Computed values

We ran HSE06 on tetragonal antiperovskite Cr3NAs (remark: doubtful) and found that its unit cell volume is 236.9 Å³ and its number of atoms in the cell is 20.
When ZnSc2ZrN4 (I-4) is calculated with r2SCAN, the volume of the unit cell is 225.4 Å³ and the number of atoms in the cell is 16.
When Mg2InN (P63/mmc) is calculated with PBEsol, the unit-cell volume (Z = 2) is 134.9 Å³.
We ran r2SCAN on double perovskite Ba2YSbO6 and found that its volume of the unit cell (40 atoms) is 601.2 Å³.
We ran WC on chalcopyrite CuAlSe2 and found that its unit-cell volume (Z = 4) is 351.6 Å³ and its volume per atom is 21.97 Å³.
We ran PBE+D3(BJ) on InGa3Te4 (P3m1) and found that its cell volume is 495.7 Å³ and its number of formula units Z is 2.
When Ti3Nb3Si2 (R32) is calculated with r2SCAN, the volume of the conventional unit cell (hexagonal axes) is 385.2 Å³, the number of formula units Z is 3 and the volume per atom is 16.05 Å³.
When PdNi9Al2 (P4/mmm) is calculated with EAM (force field), the unit cell volume is 144.9 Å³ and the number of atoms in the cell is 12.